Calculated properties

- HfSc₂YP₄ in #10: DFT (r2SCAN) cell volume 155.5 Å³, number of formula units Z 1
- ZrAsSe in P4/nmm: r2SCAN+rVV10 cell volume 117.9 Å³, number of formula units Z 2
- Cu₅Mg in #155: DFT-PBEsol cell volume (hexagonal axes) 220.5 Å³, number of formula units Z 3, volume per atom 12.25 Å³
- Ga₄Au in #139: DFT (r2SCAN) cell volume (10 atoms) 191.6 Å³
- Cu₅Na₃O₄ in #8: DFT-PBE cell volume (Z = 2) 346.2 Å³
- B2 AlCo in #221: DFT-PBE cell volume (2 atoms) 23.17 Å³, volume per atom 11.58 Å³
- SrCsBr₃ in #62: r2SCAN+rVV10 cell volume (Z = 4) 796.2 Å³
- BiInK₂IBr₅ in #1: PET-OMat-S (machine-learned potential) cell volume 419.0 Å³, number of atoms in the cell 10, volume per atom 41.90 Å³
- Sc6Te3SeS2 in C2/m: DFT-PBEsol cell volume 502.7 Å³, number of atoms in the cell 24, volume per atom 20.95 Å³
- SiN2 in Pa-3: DFT (r2SCAN) cell volume 87.48 Å³, number of formula units Z 4
- Al₃Te₅ in #58: DFT (r2SCAN) cell volume (32 atoms) 1066 Å³
- GaMo₂B₂ in #119: DFT (r2SCAN) cell volume 221.6 Å³, number of formula units Z 4
- Mo₅Nb₃ in #123: DFT (r2SCAN) cell volume (8 atoms) 131.4 Å³
- rock-salt SnTe in Fm-3m: r2SCAN+rVV10 cell volume (Z = 4) 253.6 Å³
- SbPbS₂ in #194: PET-OMAD-S (machine-learned potential) cell volume (Z = 2) 209.7 Å³
- ordered In₀.₅Sc₀.₅N in #123: revPBE cell volume 50.55 Å³, number of atoms in the cell 4, volume per atom 12.64 Å³
- In₃PtLa₂ in #194: DFT (r2SCAN) cell volume 296.2 Å³, number of formula units Z 2
- L12 Sn₃La: PET-OMAD-S (machine-learned potential) cell volume (Z = 1) 106.4 Å³, volume per atom 26.60 Å³
- ordered Ge₀.₅Sn₀.₅O₂ in #65: DFT-PBEsol cell volume (12 atoms) 129.5 Å³, volume per atom 10.79 Å³
- HFeSe₂ in #58: DFT-PBEsol cell volume 108.9 Å³, number of atoms in the cell 8
- AgNaClI in #123: DFT-PBEsol cell volume 102.8 Å³, number of formula units Z 1, volume per atom 25.70 Å³
- Ge₅Te₆ in #148: hybrid DFT (HSE06) cell volume (hexagonal axes) 1038 Å³, number of formula units Z 3
- Ca3BiI3 in P63/mmc: r2SCAN+rVV10 cell volume 535.1 Å³, number of atoms in the cell 14, volume per atom 38.22 Å³
- Heusler VNi2Sn in Fm-3m: PET-OMat-S (machine-learned potential) cell volume 220.4 Å³, number of atoms in the cell 16
- HgPbSSe in #156: DFT (LDA) cell volume 107.1 Å³, number of formula units Z 1, volume per atom 26.76 Å³
- CoNiS₂ in #156: r2SCAN+rVV10 cell volume (Z = 1) 64.88 Å³
- Nb2Ag2Hg7Pb5S4 in P3m1: DFT (r2SCAN) cell volume (Z = 1) 485.4 Å³
- NiPd₂Te₂ in #72: PET-OMat-S (machine-learned potential) cell volume (20 atoms) 376.2 Å³
- BiCs₃SbBr₉ in #156: DFT-PBE cell volume 581.5 Å³, number of atoms in the cell 14, volume per atom 41.53 Å³
- CuHfSc₄ in #123: DFT-PBEsol cell volume 125.9 Å³, number of formula units Z 1
- Nb3Au in Pm-3n: PET-OMAD-S (machine-learned potential) cell volume (Z = 2) 138.5 Å³
- BiSc₇O₄S₈ in #107: rev-vdW-DF2 cell volume 706.0 Å³, number of atoms in the cell 40, volume per atom 17.65 Å³